Crystal; Space group; Functional; Heat of formation [eV atom⁻¹]
Sr2GaGeAs; P21/m; r2SCAN+rVV10; -0.85